Calculated properties

We ran EAM (force field) on CoNiPt$_{2}$ (space group I4/mmm, no. 139) and found that its unit cell volume (8 atoms) is 102.0 Å³ and its volume per atom is 12.75 Å³.
When Ga4SbAs3 (space group Cm) is calculated with r2SCAN+D3(BJ)-ATM, the unit cell volume is 383.1 Å³, the number of atoms in the cell is 16 and the volume per atom is 23.94 Å³.
When Sr$_{6}$Bi$_{2}$SbN (space group P2$_{1}$/c, no. 14) is calculated with r2SCAN+rVV10, the unit cell volume is 702.6 Å³, the number of atoms in the cell is 20 and the volume per atom is 35.13 Å³.
We ran DFT (r2SCAN) on Ag$_{4}$SiO$_{4}$ (space group I$\bar{4}$m2, no. 119) and found that its unit cell volume is 346.3 Å³ and its number of formula units Z is 2.
When RuAl2 (space group P4/mmm) is calculated with DFT-PBEsol, the unit cell volume is 49.65 Å³ and the number of formula units Z is 1.
When CsBi$_{3}$Se$_{5}$ (space group Pnma, no. 62) is calculated with DFT-PBE, the unit cell volume is 1235 Å³ and the number of formula units Z is 4.
We ran DFT (r2SCAN) on Fe$_{3}$Co$_{3}$Si$_{2}$ (space group R3m, no. 160) and found that its unit cell volume (hexagonal axes) is 260.4 Å³ and its number of formula units Z is 3.
When Li$_{2}$CdSiSeSTe$_{2}$ (space group Cm, no. 8) is calculated with SevenNet-0+D3(BJ) (machine-learned potential), the unit cell volume is 397.0 Å³, the number of formula units Z is 2 and the volume per atom is 24.81 Å³.
When Cs$_{2}$Cu$_{2}$HfTe$_{4}$ (space group C222, no. 21) is calculated with DFT (r2SCAN), the unit cell volume is 617.0 Å³, the number of formula units Z is 2 and the volume per atom is 34.28 Å³.
We ran DFT-PBE on Al7PAs6 (space group Imm2) and found that its unit cell volume is 649.1 Å³ and its number of atoms in the cell is 28.
When TlGaSe$_{2}$ (space group P$\bar{4}$m2, no. 115) is calculated with r2SCAN+rVV10, the unit cell volume (4 atoms) is 118.6 Å³.
We ran MACE-MPA-0 (machine-learned potential) on GeSiO$_{4}$ (space group P2$_{1}$/c, no. 14) and found that its unit cell volume is 106.4 Å³ and its number of formula units Z is 2.
We ran rev-vdW-DF2 on TiTaCSe$_{2}$ (space group P3m1, no. 156) and found that its unit cell volume (Z = 1) is 84.00 Å³.
When SrScIn (space group P4/nmm) is calculated with DFT (r2SCAN), the unit cell volume is 194.3 Å³ and the number of formula units Z is 2.
When Tl$_{2}$Hg$_{3}$Te$_{4}$ (space group C2/c, no. 15) is calculated with DFT-PBE, the unit cell volume (Z = 4) is 1278 Å³.
When Cu$_{4}$Mn$_{2}$SiGeS$_{8}$ (space group Pm, no. 6) is calculated with DFT (r2SCAN), the unit cell volume is 299.2 Å³, the number of formula units Z is 1 and the volume per atom is 18.70 Å³.
We ran DFT (LDA) on niccolite (NiAs) and found that its unit cell volume is 54.48 Å³ and its number of atoms in the cell is 4.
We ran DFT (r2SCAN) on In$_{5}$Nb$_{12}$O$_{32}$ (space group P2/m, no. 10) and found that its unit cell volume (Z = 1) is 757.5 Å³ and its volume per atom is 15.46 Å³.
We ran DFT-PBEsol on Sc$_{3}$TaN$_{4}$ (space group Cmmm, no. 65) and found that its unit cell volume (16 atoms) is 172.8 Å³ and its volume per atom is 10.80 Å³.
When AcFe$_{2}$Ge$_{2}$ (space group I4/mmm, no. 139) is calculated with DFT (r2SCAN), the unit cell volume (10 atoms) is 196.0 Å³.
We ran DFT (r2SCAN) on Sr$_{2}$Ag$_{2}$Al (space group Fdd2, no. 43) and found that its unit cell volume (40 atoms) is 1098 Å³.
We ran DFT (r2SCAN) on CoPtO$_{2}$ (space group R$\bar{3}$m, no. 166) and found that its unit cell volume (hexagonal axes, Z = 3) is 122.8 Å³ and its volume per atom is 10.23 Å³.
When YInSc$_{2}$Te$_{2}$ (space group P4mm, no. 99) is calculated with DFT (r2SCAN), the unit cell volume is 159.2 Å³ and the number of formula units Z is 1.
We ran DFT-PBEsol on GdPd$_{3}$ (space group Pm$\bar{3}$m, no. 221) and found that its unit cell volume (Z = 1) is 67.64 Å³.